Computed values

According to DFT (r2SCAN), the (0001) surface of MgHfS2 in P63/mmc (remark: may be polar) has a surface energy per unit area of 1.2 J m⁻².
At the hybrid DFT (HSE06) level, the (10-10) surface of MAX-phase Hf2AlC (film thickness 11.2 Å) (remark: doubtful: it includes the strain energy of another functional's geometry) shows a surface energy per unit area of 2.6 J m⁻².